First-principles data

* monoclinic In2Te5 (C2/m, #12): r²SCAN+rVV10 and r²SCAN electron Frohlich coupling 1.02, electron polaron binding 13 meV, electron polaron mass 0.37 m_e, mean longitudinal polar phonon 12 meV
* BaGa(BO3)F2 (P63/m): DFT (r2SCAN) electron Frohlich coupling 3.18, electron polaron binding 156 meV, electron polaron mass 0.98 m_e, hole Frohlich coupling 10.3, mean longitudinal polar phonon 47 meV
* rhombohedral La2ZnNiO6 (R-3, #148): r²SCAN+U electron Frohlich coupling 1.62, electron polaron binding 80 meV, electron polaron mass 1.6 m_e, mean longitudinal polar phonon 48 meV
* tetragonal Cs2Ag2TiS4 (P42/mcm, #132): r²SCAN+rVV10 and r²SCAN electron Frohlich coupling 2.22, electron polaron binding 44 meV, electron polaron mass 1.4 m_e, hole Frohlich coupling 1.98, hole polaron binding 39 meV, hole polaron mass 0.96 m_e
* rhombohedral LiPF6 (R-3, #148): DFT (r2SCAN) electron Frohlich coupling 4.11, electron polaron binding 314 meV, electron polaron mass 2.1 m_e, mean longitudinal polar phonon 72 meV
* monoclinic Fe2AsP3 (Pm, #6): DFT (r2SCAN) electron Frohlich coupling 0.360, electron polaron binding 19 meV, electron polaron mass 1.3 m_e, mean longitudinal polar phonon 52 meV
* hexagonal PrBr3 (P63/m, #176): r²SCAN+rVV10 and r²SCAN electron Frohlich coupling 3.09, electron polaron binding 73 meV, electron polaron mass 2.2 m_e, mean longitudinal polar phonon 23 meV
* hexagonal NaBe4SbO7 (P63mc, #186): DFT (r2SCAN) electron Frohlich coupling 2.39, electron polaron binding 194 meV, electron polaron mass 0.97 m_e, mean longitudinal polar phonon 79 meV
* orthorhombic In2HfTeO8 (Cmmm, #65): DFT (r2SCAN) electron Frohlich coupling 1.86, electron polaron binding 103 meV, electron polaron mass 0.49 m_e, mean longitudinal polar phonon 54 meV
* orthorhombic GeO2 (Ima2, #46): DFT (r2SCAN) electron Frohlich coupling 2.04, electron polaron binding 141 meV, electron polaron mass 0.76 m_e, hole Frohlich coupling 7.63, mean longitudinal polar phonon 67 meV
* orthorhombic Nd3InS6 (Pnnm, #58): DFT (r2SCAN) electron Frohlich coupling 1.59, electron polaron binding 46 meV, electron polaron mass 0.77 m_e, mean longitudinal polar phonon 28 meV
* monoclinic SrBiO(BO3) (P21/c, #14): DFT (r2SCAN) electron Frohlich coupling 2.87, electron polaron binding 155 meV, electron polaron mass 1.4 m_e, mean longitudinal polar phonon 52 meV
* orthorhombic YAlTiO5 (Pbam, #55): DFT (r2SCAN) electron Frohlich coupling 3.20, electron polaron binding 266 meV, electron polaron mass 3.8 m_e, hole Frohlich coupling 6.19, mean longitudinal polar phonon 80 meV